With r2SCAN meta-GGA, we obtain for Pt2ThB2C (space group I4/mmm) a total moment μ_tot of 0.00 μB per formula unit.

Calculations on AlZn4 (space group R-3m) with r2SCAN meta-GGA yield a total magnetic moment of 0.00 μB per formula unit.